{"formula": "TaW6Os2Ga", "sg": "R3m, rhombohedral", "xc": "r2SCAN meta-GGA", "volume of the unit cell (hexagonal axes, 60 atoms) [Å³]": 931.2}
{"formula": "InAl4P4As", "sg": "R3m, rhombohedral", "xc": "r2SCAN meta-GGA", "unit cell volume (hexagonal axes, 30 atoms) [Å³]": 659.6}
{"formula": "BaSr3Zr4O12", "sg": "Amm2, orthorhombic", "xc": "MACE-MPA-0 (machine-learned potential)", "unit cell volume [Å³]": 586.1, "number of formula units Z": 2, "volume per atom [Å³]": 14.65}
{"formula": "YB6", "sg": "Pm-3m, cubic", "xc": "r2SCAN meta-GGA", "volume of the conventional unit cell (7 atoms) [Å³]": 68.43}
{"formula": "Mg5PtV12O36", "sg": "C2/m, monoclinic", "xc": "r2SCAN meta-GGA", "volume of the unit cell [Å³]": 1196, "number of atoms in the cell": 108}
{"formula": "Ca2Rh4GeSb3", "sg": "P-4m2, tetragonal", "xc": "r2SCAN meta-GGA", "volume of the conventional unit cell (10 atoms) [Å³]": 203.2}
{"formula": "V5Au", "sg": "Cmmm", "xc": "SevenNet-0 (machine-learned potential)", "cell volume V (12 atoms) [Å³]": 171.2}
{"formula": "TaWN2", "sg": "P3m1, trigonal", "xc": "DFT-LDA", "conventional cell volume [Å³]": 48.36, "number of atoms in the cell": 4, "volume per atom [Å³]": 12.09}
{"formula": "Ga2B2N3As", "sg": "Pmm2, orthorhombic", "xc": "DFT-LDA", "unit-cell volume [Å³]": 109.8, "number of atoms in the cell": 8}
{"formula": "CsKRb2Ca4As4", "sg": "I4mm, tetragonal", "xc": "PET-OMAD-S (machine-learned potential)", "volume of the conventional unit cell [Å³]": 819.5, "number of formula units Z": 2, "volume per atom [Å³]": 34.15}
{"formula": "rutile-type RuO2", "xc": "GGA-PBEsol", "volume of the unit cell [Å³]": 61.71, "number of formula units Z": 2, "volume per atom [Å³]": 10.29}
{"formula": "Zr4BN", "sg": "Imma, orthorhombic", "xc": "r2SCAN meta-GGA", "unit cell volume (Z = 4) [Å³]": 423.1}
{"formula": "La4Fe4AlGa", "sg": "C2, monoclinic", "xc": "PET-OMat-S (machine-learned potential)", "volume of the unit cell [Å³]": 421.7, "number of atoms in the cell": 20, "volume per atom [Å³]": 21.09}
{"formula": "ScAu2", "sg": "I4/mmm, tetragonal", "xc": "PET-OMat-S (machine-learned potential)", "volume of the unit cell [Å³]": 112.2, "number of formula units Z": 2}
{"formula": "MgCdBe2Te4", "sg": "P3m1, trigonal", "xc": "PET-OMat-S (machine-learned potential)", "volume of the unit cell (8 atoms) [Å³]": 230.0}
{"formula": "SrW2S6", "sg": "C2/m, monoclinic", "xc": "PET-OMAD-S (machine-learned potential)", "unit cell volume (Z = 2) [Å³]": 416.1}
{"formula": "KLaS2", "sg": "R-3m", "xc": "r2SCAN meta-GGA", "unit cell volume (hexagonal axes) [Å³]": 349.9, "number of atoms in the cell": 12}
{"formula": "Sn2GeP4", "sg": "P21/m, monoclinic", "xc": "PET-OMAD-S (machine-learned potential)", "unit cell volume [Å³]": 368.4, "number of formula units Z": 2}
{"formula": "Sn3CGe2", "sg": "I-4m2", "xc": "MACE-MPA-0 (machine-learned potential)", "conventional cell volume (Z = 2) [Å³]": 291.4, "volume per atom [Å³]": 24.28}
{"formula": "rock salt TiC", "xc": "optB88-vdW", "unit-cell volume (Z = 4) [Å³]": 81.90}
{"formula": "VN", "sg": "P63/mmc, hexagonal", "xc": "DFT-LDA", "unit cell volume (4 atoms) [Å³]": 32.96}
{"formula": "cubic GeTe", "xc": "GGA-PBEsol", "unit cell volume [Å³]": 204.6, "number of formula units Z": 4}
{"formula": "In2TiBr6", "sg": "P4/mnc, tetragonal", "xc": "r2SCAN meta-GGA", "unit cell volume [Å³]": 552.8, "number of atoms in the cell": 18}
{"formula": "double perovskite LiSr2ReO6", "sg": "Fm-3m", "xc": "PET-OMAD-S (machine-learned potential)", "volume of the conventional unit cell [Å³]": 475.9, "number of formula units Z": 4}